According to r²SCAN, amorphous W64Y36 (remark: a learned potential made the glass; the alloy has partly unmixed; this method failed its lab check) has a total thermal conductivity at 300 K of 4.46 W/(m K), an electronic thermal conductivity at 300 K of 4.03 W/(m K) and a vibrational thermal conductivity at 300 K of 0.43 W/(m K).

According to r²SCAN, Ni–Au–P glass (44 at.% Ni, 31 at.% Au and 25 at.% P) (remark: a learned potential made the glass; the alloy has partly unmixed; this method failed its lab check) has a total thermal conductivity at 300 K of 5.12 W/(m K), an electronic thermal conductivity at 300 K of 4.73 W/(m K) and a vibrational thermal conductivity at 300 K of 0.39 W/(m K).

According to r²SCAN, Al–Y–Ni glass (75 at.% Al, 13.3 at.% Y and 11.7 at.% Ni) (remark: a learned potential made the glass; this method failed its lab check) has a total thermal conductivity at 300 K of 6.86 W/(m K), an electronic thermal conductivity at 300 K of 6.23 W/(m K) and a vibrational thermal conductivity at 300 K of 0.63 W/(m K).